When the Fm$\bar{3}$m RbCl(110)/P$\bar{3}$m1 SnS$_2$(0001) interface, fit 2 is calculated with r2SCAN+rVV10, the W$_{sep}$ is 0.206 J/m2, the smallest cross-interface atomic separation is 3.48 Å and the potential step due to the interface dipole is -0.228 eV.
When the Pm$\bar{3}$m BaZrO$_3$(100)/I4/m Ba$_2$CaWO$_6$(110) interface is calculated with r2SCAN+rVV10, the W$_{sep}$ is 2.71 J/m2, the smallest cross-interface atomic separation is 1.99 Å and the potential step due to the interface dipole is 1.46 eV.
We ran r2SCAN+rVV10 on Fm-3m TiN(100) on P-3m1 CaCd2P2(0001) (remark: this method failed a lab check: work of separation) and found that its W$_{sep}$ is 0.748 J/m2.
We ran r2SCAN+rVV10 on P63/mmc Mg(0001) on Pa-3 PdAs2(111) and found that its W$_{sep}$ is 2.04 J/m2, its smallest cross-interface atomic separation is 2.54 Å and its ΔΦ (Mg relative to PdAs$_2$) is -0.657 eV.
When the Fm$\bar{3}$m NbN(100)/P$\bar{3}$m1 Hf$_2$N$_2$S(0001) interface is calculated with r2SCAN+rVV10 (remark: this method failed a lab check: work of separation), the W$_{sep}$ is 1.98 J/m2.
When the Pm$\bar{3}$m MgAg(100)/Pmc2$_1$ AlGaN$_2$(010) [wurtzite (10-10)] interface is calculated with r2SCAN+rVV10 (remark: this method failed a lab check: work of separation), the W$_{sep}$ is 1.85 J/m2.
When Ag(001) on AlF3(10−10) (rhombohedral trifluoride structure) is calculated with r2SCAN+rVV10 (remark: this method failed a lab check: a work of adhesion's change between two substrates), the W$_{sep}$ is 0.22 J/m2, the work of adhesion (capped at twice the metal surface energy) is 0.22 J/m2 and the Young contact angle θ$_Y$ is 146 degrees.
We ran r2SCAN+rVV10 on the I4/mmm Ba$_3$In$_2$O$_6$(001)/R$\bar{3}$m Sb$_2$Te$_2$Se(0001) interface and found that its W$_{sep}$ is 0.338 J/m2, its smallest cross-interface atomic separation is 3.09 Å and its potential step due to the interface dipole is -0.711 eV.
When Cmc21 Si2N2O(110) on I41/amd TiO2(101) is calculated with r2SCAN+rVV10, the W$_{sep}$ is 1.53 J/m2, the smallest cross-interface atomic separation is 1.68 Å and the potential step due to the interface dipole is 0.984 eV.
We ran r2SCAN+rVV10 on the C2/m CuAl(001)/Fm$\bar{3}$m NiO(100) interface (remark: this method failed a lab check: work of separation) and found that its W$_{sep}$ is 2.47 J/m2.
We ran r2SCAN+rVV10 on the P$\bar{3}$m1 Ho$_2$O$_2$Se(01$\bar{1}$1)/C2/m Ga$_4$GeO$_8$(001) interface and found that its W$_{sep}$ is 1.17 J/m2, its smallest cross-interface atomic separation is 1.86 Å and its potential step due to the interface dipole is -0.552 eV.
When the P6$_3$/mmc Co(0001)/F$\bar{4}$3m InP(110) interface is calculated with r2SCAN+rVV10 (remark: this method failed a lab check: work of separation), the W$_{sep}$ is 2.06 J/m2.